DFT results

Calculations on NaTlAg2Te2 in P-3m1 with r²SCAN+SOC yield a spin-orbit-induced spin splitting in the valence band of 0.00 meV, a VB spin-splitting coefficient α of 0.00 eV Å, a magnitude of the conduction-band spin splitting of 0.00 meV and a spin-splitting parameter α of the conduction band of 0.00 eV Å.
Calculations on MgBeGeO4 in I-4 with r²SCAN+SOC yield a spin-orbit-induced spin splitting in the valence band of 0.00 meV and a magnitude of the conduction-band spin splitting of 0.00 meV.
Calculations on Cs₃CeF₇ (cesium cerium fluoride) in No. 8 with r²SCAN+SOC yield a spin-orbit-induced spin splitting in the valence band of 28 meV and a magnitude of the conduction-band spin splitting of 1 meV.
With r²SCAN+SOC, we obtain for RbAgThTe₃ (rubidium silver thorium telluride) in No. 63 a spin-orbit-induced spin splitting in the valence band of 0.00 meV, a VB spin-splitting coefficient α of 0.00 eV Å, a magnitude of the conduction-band spin splitting of 0.00 meV and a spin-splitting parameter α of the conduction band of 0.00 eV Å.
Calculations on CsCu₂ICl₂ in No. 11 with r²SCAN+SOC yield a spin-orbit-induced spin splitting in the valence band of 0.00 meV, a VB spin-splitting coefficient α of 0.00 eV Å, a magnitude of the conduction-band spin splitting of 0.00 meV and a spin-splitting parameter α of the conduction band of 0.00 eV Å.
With r²SCAN+SOC, we obtain for TlCaBr₃ (thallium calcium bromide) in No. 63 a spin-orbit-induced spin splitting in the valence band of 0.00 meV, a VB spin-splitting coefficient α of 0.00 eV Å, a magnitude of the conduction-band spin splitting of 0.00 meV and a spin-splitting parameter α of the conduction band of 0.00 eV Å.
Calculations on C₈H₅BF₃IO₄ in No. 2 with r²SCAN+SOC yield a spin-orbit-induced spin splitting in the valence band of 0.00 meV, a VB spin-splitting coefficient α of 0.00 eV Å, a magnitude of the conduction-band spin splitting of 0.00 meV and a spin-splitting parameter α of the conduction band of 0.00 eV Å.
With r²SCAN+SOC, we obtain for SrBiO3 in C2/c a spin-orbit-induced spin splitting in the valence band of 0.00 meV, a VB spin-splitting coefficient α of 0.00 eV Å, a magnitude of the conduction-band spin splitting of 0.00 meV and a spin-splitting parameter α of the conduction band of 0.00 eV Å.
Calculations on C15H9BrCrO3 in P-1 with r²SCAN+SOC yield a spin-orbit-induced spin splitting in the valence band of 0.00 meV, a VB spin-splitting coefficient α of 0.00 eV Å, a magnitude of the conduction-band spin splitting of 0.00 meV and a spin-splitting parameter α of the conduction band of 0.00 eV Å.
Calculations on MgHBr in Pbca with r²SCAN+SOC yield a spin-orbit-induced spin splitting in the valence band of 0.00 meV, a VB spin-splitting coefficient α of 0.00 eV Å, a magnitude of the conduction-band spin splitting of 0.00 meV and a spin-splitting parameter α of the conduction band of 0.00 eV Å.
Calculations on KHgF3 in Pm-3m with r²SCAN+SOC yield a spin-orbit-induced spin splitting in the valence band of 0.00 meV, a VB spin-splitting coefficient α of 0.00 eV Å, a magnitude of the conduction-band spin splitting of 0.00 meV and a spin-splitting parameter α of the conduction band of 0.00 eV Å.
Calculations on Bi₂Ti₃(PO₄)₆ in No. 146 with r²SCAN+SOC yield a spin-orbit-induced spin splitting in the valence band of 0.00 meV, a magnitude of the conduction-band spin splitting of 7 meV and a spin-splitting parameter α of the conduction band of 0.11 eV Å.